Simulation summary

rhombohedral Ce5 N8 Y3 (space group R-3m) / r2SCAN / (ρλ)_max (worst transport axis): 61.6 ×10⁻¹⁶ Ω m²
orthorhombic Bi1 Ni1 Te1 (space group Pmn21) / r2SCAN / DOS at the Fermi level (SOC included): 0.60 per eV per atom